Calculated properties

r²SCAN with HSE06 band edges predicts that a N-on-O substitution in Sr2InTaO6 (C2/m) (8j site at (0.04, 0.26, 0.3)) (remark: further charges may be stable) has an emission width at 300 K (electron capture at charge 0) of 0.71 eV. r²SCAN with HSE06 band edges predicts that Br on S's site in SrS2 (I4/mcm) has an emission width at 300 K (electron capture at charge 0) of 0.46 eV. r²SCAN with HSE06 band edges predicts that a Sr-on-Rb substitution in RbMoO3(IO3) (Pna2_1) (remark: further charges may be stable) has an emission width at 300 K (hole capture at charge 0) of 0.63 eV. HSE06 hybrid DFT gives a Mn-on-Ge substitution in rutile GeO2 (P4_2/mnm) an emission width at 300 K (hole capture at charge -1) of 0.73 eV.